Computed values

HSE06 with spin–orbit coupling predicts that electron transport in CaSi2B2O8 (P-1) has a peak relaxation-time-normalized power factor at 300 K of 5.6 ×10¹⁰ W/(m K² s), a peak relaxation-time-normalized power factor at 600 K of 19 ×10¹⁰ W/(m K² s) and a peak relaxation-time-normalized power factor at 900 K of 31 ×10¹⁰ W/(m K² s). HSE06 with spin–orbit coupling predicts that electron transport in Mg2HfO4 (C2/m) has a peak relaxation-time-normalized power factor at 300 K of 3.2 ×10¹⁰ W/(m K² s), a peak relaxation-time-normalized power factor at 600 K of 8.7 ×10¹⁰ W/(m K² s) and a peak relaxation-time-normalized power factor at 900 K of 16 ×10¹⁰ W/(m K² s). HSE06 with spin–orbit coupling predicts that hole-type charge carriers in Ag2Al2TeSe3 (C2) has a peak relaxation-time-normalized power factor at 300 K of 14 ×10¹⁰ W/(m K² s), a peak relaxation-time-normalized power factor at 600 K of 27 ×10¹⁰ W/(m K² s) and a peak relaxation-time-normalized power factor at 900 K of 33 ×10¹⁰ W/(m K² s). HSE06 with spin–orbit coupling gives hole-type charge carriers in Y4Te3Se4 (C2/m) a peak relaxation-time-normalized power factor at 300 K of 16 ×10¹⁰ W/(m K² s), a peak relaxation-time-normalized power factor at 600 K of 25 ×10¹⁰ W/(m K² s) and a peak relaxation-time-normalized power factor at 900 K of 26 ×10¹⁰ W/(m K² s). HSE06 with spin–orbit coupling predicts that electrons in Ca2Ir2Si (C2/c) has a peak relaxation-time-normalized power factor at 300 K of 0.30 ×10¹⁰ W/(m K² s), a peak relaxation-time-normalized power factor at 600 K of 0.86 ×10¹⁰ W/(m K² s) and a peak relaxation-time-normalized power factor at 900 K of 1.3 ×10¹⁰ W/(m K² s). HSE06 with spin–orbit coupling gives hole-type charge carriers in Sr2P2S6 (P21/c) a peak relaxation-time-normalized power factor at 300 K of 12 ×10¹⁰ W/(m K² s), a peak relaxation-time-normalized power factor at 600 K of 18 ×10¹⁰ W/(m K² s) and a peak relaxation-time-normalized power factor at 900 K of 20 ×10¹⁰ W/(m K² s). HSE06 gives hole-type charge carriers in C-type Er2Si2O7 a peak relaxation-time-normalized power factor at 300 K of 13 ×10¹⁰ W/(m K² s), a peak relaxation-time-normalized power factor at 600 K of 24 ×10¹⁰ W/(m K² s) and a peak relaxation-time-normalized power factor at 900 K of 27 ×10¹⁰ W/(m K² s). r2SCAN with spin–orbit coupling predicts that electron transport in wurtzite InAs (remark: The undoped crystal's own electrons and holes change the coefficient by 10 μV/K or more up to 10¹⁸ per cm³ at 600 K and up to 10¹⁸ at 900 K, and the second set's often at heavier doping and lower temperature too. Those values hang on the gap, and on giving electrons and holes the same relaxation time. r2SCAN usually makes a gap too narrow. HSE06 gives these bands a gap of 0.36 eV) has a peak relaxation-time-normalized power factor at 300 K of 0.45 ×10¹⁰ W/(m K² s), a peak relaxation-time-normalized power factor at 600 K of 1.5 ×10¹⁰ W/(m K² s) and a peak relaxation-time-normalized power factor at 900 K of 3.3 ×10¹⁰ W/(m K² s). r2SCAN with spin–orbit coupling gives electron transport in Mg3ZnO4 (Cmmm) a peak relaxation-time-normalized power factor at 300 K of 2.4 ×10¹⁰ W/(m K² s), a peak relaxation-time-normalized power factor at 600 K of 6.6 ×10¹⁰ W/(m K² s) and a peak relaxation-time-normalized power factor at 900 K of 12 ×10¹⁰ W/(m K² s). HSE06 with spin–orbit coupling predicts that electrons in RbGeIO6 (P312) has a peak relaxation-time-normalized power factor at 300 K of 3.4 ×10¹⁰ W/(m K² s), a peak relaxation-time-normalized power factor at 600 K of 9.2 ×10¹⁰ W/(m K² s) and a peak relaxation-time-normalized power factor at 900 K of 16 ×10¹⁰ W/(m K² s). HSE06 with spin–orbit coupling predicts that electrons in CaBe2As2 (P-3m1) has a peak relaxation-time-normalized power factor at 300 K of 32 ×10¹⁰ W/(m K² s), a peak relaxation-time-normalized power factor at 600 K of 69 ×10¹⁰ W/(m K² s) and a peak relaxation-time-normalized power factor at 900 K of 100 ×10¹⁰ W/(m K² s). r2SCAN with spin–orbit coupling gives electron transport in KZnAs (P63/mmc) a peak relaxation-time-normalized power factor at 300 K of 2.9 ×10¹⁰ W/(m K² s) and a peak relaxation-time-normalized power factor at 900 K of 41 ×10¹⁰ W/(m K² s).